{"compound": "(PCl3)(BrCl)", "space_group": "Cm", "method": "r2SCAN+D4", "volume of the unit cell [Å³]": 358.3, "number of formula units Z": 2}
{"compound": "Ag1 Al4 Cu1", "space_group": "P4/mmm", "method": "PET-OMAD-S (machine-learned potential)", "volume of the unit cell [Å³]": 103.9, "number of atoms in the cell": 6}
{"compound": "Ru4NiPdAl4", "space_group": "Amm2", "method": "PET-OMat-S (machine-learned potential)", "volume of the unit cell (Z = 2) [Å³]": 271.6}
{"compound": "Nb1 S3 V1", "space_group": "P1̄", "method": "r2SCAN+rVV10", "volume of the unit cell [Å³]": 1039, "number of formula units Z": 12}